LaGaGe<sub>2</sub>O<sub>7</sub> in #14 was studied in r2SCAN shifted to the HSE06 gap, where its refractive index at 589 nm in a direction 46° from the a axis equals 1.84, its RI at 589 nm (18° from the c axis) equals 1.85 and its refractive index along the b axis at 589 nm equals 1.89.
C<sub>18</sub>H<sub>48</sub>GeSi<sub>4</sub> in #146 was studied in r2SCAN+rVV10 shifted to the HSE06 gap, where its ordinary refractive index at 589 nm equals 1.70 and its refractive index along the c axis at 589 nm equals 1.71.
Within r2SCAN shifted to the HSE06 gap, Ba3SnGe2O8 in P-3m1 is found to have an ordinary refractive index at 589 nm of 2.05 and a refractive index along the c axis at 589 nm of 2.11.
Within r2SCAN+rVV10 shifted to the HSE06 gap, Pr<sub>3</sub>CCl<sub>5</sub> in #15 is found to have a refractive index at 589 nm in a direction 34° from the a axis of 2.20, a refractive index along the b axis at 589 nm of 2.30 and a RI at 589 nm (27° from the c axis) of 2.33.
Within r2SCAN shifted to the HSE06 gap, K<sub>3</sub>Li<sub>2</sub>Ba<sub>3</sub>Al<sub>4</sub>O<sub>2</sub>(BO<sub>3</sub>)<sub>6</sub>F in #190 is found to have an ordinary refractive index at 589 nm of 1.60 and a refractive index along the c axis at 589 nm of 1.56.
Within r2SCAN+rVV10 shifted to the HSE06 gap, MgMoTeO<sub>6</sub> in #18 is found to have a refractive index n<sub>a</sub> at 589 nm of 2.21, a refractive index along the b axis at 589 nm of 2.30 and a refractive index along the c axis at 589 nm of 2.05.
Within r2SCAN+U shifted to the HSE06 gap, Ba<sub>2</sub>UNpO<sub>6</sub> in #2 is found to have a RI at 589 nm (20° from the c axis) of 2.17, a refractive index at 589 nm in a direction 16° from the a axis of 2.21 and a real part of the refractive index at 589 nm with the electric field 22° off the b axis of 2.23.
Within r2SCAN shifted to the HSE06 gap, Tl<sub>2</sub>Cr<sub>2</sub>O<sub>7</sub> in #2 is found to have a RI at 589 nm (33° from the c axis) of 2.28, a real part of the refractive index at 589 nm with the electric field 59° off the b axis of 2.31 and a refractive index at 589 nm in a direction 33° from the a axis of 2.49.
Within r2SCAN shifted to the HSE06 gap, Tm<sub>6</sub>SeO<sub>12</sub> in #148 is found to have an ordinary refractive index at 589 nm of 1.97 and a refractive index along the c axis at 589 nm of 1.96.
Within r2SCAN+U+rVV10 shifted to the HSE06 gap, CsScCrCl<sub>6</sub> in #5 is found to have a RI at 589 nm (42° from the c axis) of 1.66, a refractive index at 589 nm in a direction 45° from the a axis of 1.70 and a refractive index along the b axis at 589 nm of 1.70.
Within r2SCAN+U shifted to the HSE06 gap, CoWO3F2 in Cmcm is found to have a refractive index n<sub>a</sub> at 589 nm of 1.99, a refractive index along the b axis at 589 nm of 1.97 and a refractive index along the c axis at 589 nm of 2.05.
Within r2SCAN+rVV10 shifted to the HSE06 gap, Cs3Na2CeBr9 in P-3m1 is found to have an ordinary refractive index at 589 nm of 1.97 and a refractive index along the c axis at 589 nm of 2.16.